DFT results

formula  space group  system  theory  result
MgSe₂Sn  R3̄m, No. 166  -  GGA-PBEsol  lowest ω_opt(Γ) (< 0 if imaginary) 70.09 1/cm; directionally averaged lattice thermal conductivity κL at room temperature 1.903 W m⁻¹ K⁻¹; in-plane (⊥ c) lattice thermal conductivity at room temperature 1.755 W m⁻¹ K⁻¹; lattice thermal conductivity κL along c at room temperature 2.199 W m⁻¹ K⁻¹; isotropic average of the lattice thermal conductivity tensor at room temperature in the absence of isotopic disorder 1.922 W m⁻¹ K⁻¹
AsGa₂Sb  Cm, No. 8  +1.5% uniaxial strain along [100]  r²SCAN  lowest ω_opt(Γ) (< 0 if imaginary) 51.65 1/cm
BTeZr₂  R3̄m, No. 166  -  HSE12s  lowest ω_opt(Γ) (< 0 if imaginary) 132.0 1/cm
Y3Zn2CdIn6  C2/m  +2% uniaxial strain along [010]  PET-OMAD-S (machine-learned potential)  lowest ω_opt(Γ) (< 0 if imaginary) 28.02 1/cm
AgAsSc₂Se₂  I4̄m2, No. 119  +3% uniaxial strain along [100]  r²SCAN  lowest ω_opt(Γ) (< 0 if imaginary) 29.94 1/cm; average high-frequency dielectric constant 6.937; zero-frequency electronic refractive index (directional average) 2.634
Ge₃S₂Se₃Sn₂  R3m, No. 160  at 1 GPa  PET-MAD-S 1.6 (machine-learned potential)  lowest ω_opt(Γ) (< 0 if imaginary) 38.87 1/cm
Ba3SrTa2O9  P-3m1  +1% biaxial strain in the (0001) plane  GGA-PBEsol  lowest ω_opt(Γ) (< 0 if imaginary) -110.7 1/cm; average high-frequency dielectric constant 4.471; zero-frequency electronic refractive index (directional average) 2.114; Δn (ne − no) -0.072
Co₆GeSi₂Zn₃  Cmmm, No. 65  -1% biaxial strain in the (001) plane  r²SCAN  lowest ω_opt(Γ) (< 0 if imaginary) 137.8 1/cm
MgPt₂  Fd3̄m, No. 227  -  EAM (force field)  lowest ω_opt(Γ) (< 0 if imaginary) 63.42 1/cm
Co₃GeIrSi₃  R3, No. 146  -  GGA-PBEsol  lowest ω_opt(Γ) (< 0 if imaginary) 136.3 1/cm
Sc2InYN4  P4mm  -  GGA-PBEsol  lowest ω_opt(Γ) (< 0 if imaginary) 106.8 1/cm; directionally averaged lattice thermal conductivity κL at room temperature 9.727 W m⁻¹ K⁻¹; in-plane (⊥ c) lattice thermal conductivity at room temperature 11.16 W m⁻¹ K⁻¹; lattice thermal conductivity κL along c at room temperature 6.864 W m⁻¹ K⁻¹; isotropic average of the lattice thermal conductivity tensor at room temperature in the absence of isotopic disorder 9.731 W m⁻¹ K⁻¹
CdPb₃Te₄  Pmmm, No. 47  -2% biaxial strain in the (001) plane  GGA-PBEsol  lowest ω_opt(Γ) (< 0 if imaginary) 16.43 1/cm
Hf₂O₇Pb₃  I4/mmm, No. 139  -  SevenNet-0 (machine-learned potential)  lowest ω_opt(Γ) (< 0 if imaginary) -107.8 1/cm
Cl₄Sb₄Se₃Te  P3m1, No. 156  -  rVV10  lowest ω_opt(Γ) (< 0 if imaginary) 54.12 1/cm
CdCu₂GeSe₃Te  Cm, No. 8  +0.5% uniaxial strain along [010]  r²SCAN  lowest ω_opt(Γ) (< 0 if imaginary) 45.48 1/cm
SrCu2S2  P-3m1  -  r²SCAN  lowest ω_opt(Γ) (< 0 if imaginary) 63.41 1/cm
GaIn₃S₂Se₂  R3m, No. 160  +2% biaxial strain in the (0001) plane  HSE06+D3(BJ)  lowest ω_opt(Γ) (< 0 if imaginary) 24.45 1/cm
MgNiPt₂  Cmmm, No. 65  -  GGA-PBEsol  lowest ω_opt(Γ) (< 0 if imaginary) 67.43 1/cm
GaInO₆Sc₂  P3̄m1, No. 164  at 6 GPa  r²SCAN  lowest ω_opt(Γ) (< 0 if imaginary) 72.73 1/cm
In4GaP3As2  R3m  -  PET-MAD-S 1.6 (machine-learned potential)  lowest ω_opt(Γ) (< 0 if imaginary) 34.31 1/cm
K2Li2TiTe4  C222  -  PET-OMat-S+D3(BJ) (machine-learned potential)  lowest ω_opt(Γ) (< 0 if imaginary) 30.38 1/cm
Ag₄CaPd  F4̄3m, No. 216  -  SevenNet-l3i5 (machine-learned potential)  lowest ω_opt(Γ) (< 0 if imaginary) 10.69 1/cm
LiNb₃O₈  C2/c, No. 15  -  HSE  lowest ω_opt(Γ) (< 0 if imaginary) 66.17 1/cm
ClI₂K₃  P3̄m1, No. 164  -  r²SCAN  lowest ω_opt(Γ) (< 0 if imaginary) 45.81 1/cm
BiCaN  Pmmn, No. 59  -  PET-OMAD-S (machine-learned potential)  lowest ω_opt(Γ) (< 0 if imaginary) 45.97 1/cm
InNi₂Zn  P4/mmm, No. 123  -  SevenNet-0 (machine-learned potential)  lowest ω_opt(Γ) (< 0 if imaginary) 76.62 1/cm
Co₂FeSb  I4/mmm, No. 139  -1% biaxial strain in the (001) plane  CHGNet 0.3.0 (machine-learned potential)  lowest ω_opt(Γ) (< 0 if imaginary) 33.30 1/cm
NbP₂  C2/m, No. 12  +3.6% uniaxial strain along [010], other dimensions held  r²SCAN  lowest ω_opt(Γ) (< 0 if imaginary) 167.9 1/cm
CaAg3Zn2  P6/mmm  -  PET-OMat-S (machine-learned potential)  lowest ω_opt(Γ) (< 0 if imaginary) 47.93 1/cm
CSiSn₂  P3m1, No. 156  +2% uniaxial strain along [0001]  HSE  lowest ω_opt(Γ) (< 0 if imaginary) 65.24 1/cm
C₄SiTi₂V  P3m1, No. 156  -  GGA-PBEsol  lowest ω_opt(Γ) (< 0 if imaginary) 88.79 1/cm
gray As  -  -1% uniaxial strain along [11-20]  HSE06+D3(BJ)  lowest ω_opt(Γ) (< 0 if imaginary) 192.0 1/cm